Calculated properties

Na₄SiO₄ [P-1, no. 2] by SevenNet-0 (machine-learned potential) → cell volume (Z = 2) 238.4 Å³
TiIrSi [Pnma, no. 62] by PBE → volume of the conventional unit cell 176.0 Å³, number of formula units Z 4, volume per atom 14.67 Å³
PdNi₂ZnCd₂ [I4mm, no. 107] by HSE06 → cell volume (24 atoms) 351.4 Å³
BaAu₄Zn₂ [I4/mmm, no. 139] by r2SCAN → cell volume (Z = 2) 281.3 Å³, volume per atom 20.09 Å³
Cs3Fe2Te4F [Imm2] by r2SCAN+rVV10 → volume of the conventional unit cell 696.0 Å³, number of formula units Z 2, volume per atom 34.80 Å³
NbNi [P4/mmm, no. 123] by PBEsol → unit-cell volume (2 atoms) 27.49 Å³, volume per atom 13.75 Å³
oP10-FeB₄ by PET-MAD-S 1.6 (machine-learned potential) → cell volume V 70.84 Å³, number of atoms in the cell 10, volume per atom 7.084 Å³
TaCu₃Al₂ [P4/mmm, no. 123] by r2SCAN → conventional cell volume (Z = 1) 80.57 Å³
Li₇O₂N [Immm, no. 71] by PBE → conventional cell volume 165.2 Å³, number of atoms in the cell 20
ZnRe₂O₈ [P-3m1, no. 164] by r2SCAN → conventional cell volume 179.2 Å³, number of atoms in the cell 11, volume per atom 16.29 Å³
CuZn₂(AsO₄)₂ [P-1, no. 2] by r2SCAN+U → volume of the conventional unit cell 155.9 Å³, number of atoms in the cell 13
Cd3Sc3P3SeS2 [Cm] by r2SCAN → unit-cell volume 627.2 Å³, number of formula units Z 2
HfSTe [C2/m, no. 12] by vdW-DF2 → unit cell volume (12 atoms) 371.2 Å³
AgAl₂B₆ [P6/mmm, no. 191] by TM → unit cell volume 80.87 Å³, number of atoms in the cell 9
Co₃NiSi₈ [C2/m, no. 12] by SevenNet-0 (machine-learned potential) → volume of the unit cell 311.5 Å³, number of formula units Z 2, volume per atom 12.98 Å³
Sn₃GeRuP₄ [P1, no. 1] by HSE06 → unit-cell volume (Z = 1) 186.9 Å³